formula, space group, case, functional, remark, result
GaN, -, "Inᵢ diffusion, q = +1", hybrid DFT (HSE06), "In r2SCAN a form with the displaced host atom further from the guest, or the host further rearranged, lies up to 0.2 eV below the lowest compact form", energy barrier for migration within the (0 0 1) plane 1.52 eV
rutile GeO₂, "P4₂/mnm, no. 136", "Sbᵢ diffusion, q = +5", hybrid DFT (HSE06), -, migration barrier Em in the [0 1 0] direction 2.53 eV
tetragonal Ca₃Ga₂O₆, "I4/mmm, no. 139", "Caᵢ diffusion, ion charge: 2, path: the easiest", HSE06 on a learned potential's paths, -, activation energy for migration 0.45 eV
Ni2SiO4, Fd-3m, "Ni migration by the vacancy mechanism, charge: 2, path: the easiest", HSE06 on a learned potential's paths, -, activation energy for migration 1.02 eV